First-principles data

We ran GGA-PBEsol on monoclinic SrCaMg4Pt2 (Pm, no. 6) and found that its electronic density of states near the Fermi level (within about 0.4 eV) is 0.522 states/eV per atom.

When hexagonal La3MnSb5 (P63/mcm, no. 193) (in the unit cell of La3TiSb5) is calculated with GGA-PBEsol (remark: doubtful), the electronic density of states near the Fermi level (within about 0.4 eV) is 0.516 states/eV per atom.

When a neutral Pt antisite on the Au site in tetragonal Sc3Pt2Au (P4/mmm, no. 123) (supercell of 24 atoms) is calculated with r2SCAN+SOC, the electronic density of states near the Fermi level (within about 0.4 eV) is 0.555 states/eV per atom.

When rhombohedral Mg3VRh4 (R-3m, no. 166) is calculated with r²SCAN, the electronic density of states near the Fermi level (within about 0.4 eV) is 0.433 states/eV per atom.